crystal; space group; theory; result
C9H10; P2_1/c, No. 14; r2SCAN+rVV10; "unit cell volume (Z = 4) 655.1 Å³; volume per atom 8.620 Å³"
InTlCs2S4; I-4, No. 82; HSE; "volume of the conventional unit cell 535.4 Å³; number of formula units Z 2"
Sc7YN8; P2/m, No. 10; GGA-PBEsol; "unit cell volume 184.5 Å³; number of formula units Z 1"
HfSnO4; P-4m2; GGA-PBEsol; "volume of the conventional unit cell 67.24 Å³; number of atoms in the cell 6; volume per atom 11.21 Å³"